DFT results

We ran DFT (r2SCAN) on ZrNb7 (R-3m) and found that its compression modulus is 158 GPa.

We ran r²SCAN+rVV10 on MgNi4S5 (Amm2, no. 38) and found that its V/N is 15 Å^3/atom.

When Sr4TlSb3O (I4/mcm, no. 140) is calculated with r²SCAN+rVV10, the shortest Sr–O bond length is 2.39 Å, the Sb–Sb nearest-neighbor distance is 2.93 Å, the shortest Tl–Sb bond length is 3.32 Å and the shortest Sr–Sb bond length is 3.38 Å.

When La2PdCu3 (Pmm2) is calculated with DFT (r2SCAN), the ⟨q_Bader⟩(La) is 1.48 e, the ⟨q_Bader⟩(Pd) is -1.09 e and the ⟨q_Bader⟩(Cu) is -0.62 e.

When the point defect F_O in dilithium naphthalenedicarboxylate (C12H6Li2O4) (P21/c, no. 14) (site 4e at 0.1 0.67 0.57) is calculated with r²SCAN+rVV10 with HSE06 band edges (remark: further charges may be stable), the (+/0) donor level above the valence band is 1.80 eV and the donor ionization energy (+/0) is 1.46 eV.

We ran DFT (r2SCAN) on PtInSi (P4/nmm, no. 129) (remark: metallic, and in good metals electrons carry most of the heat) and found that its K/G is 3.92, its compressional wave velocity is 4.22 km s⁻¹, its transverse acoustic velocity is 1.84 km s⁻¹, its average sound speed v_avg is 2.08 km s⁻¹, its T_Debye is 234 K and its minimum lattice contribution to the thermal conductivity is 0.63 W/(m·K).

When Mg3InSn2 (C2/c, no. 15) is calculated with DFT (r2SCAN), the number of 5p electrons per tin atom in filled states is 3.4 and the centre of gravity of the occupied Sn 5p states with respect to the Fermi energy is -2.69 eV.

We ran PET-MAD-S 1.6 (machine-learned potential) on Li2ScTlS2Se2 (P1, no. 1) (-1.5% uniaxial strain along [010]) (remark: without LO-TO splitting) and found that its highest optical phonon frequency at Γ is 368 cm-1.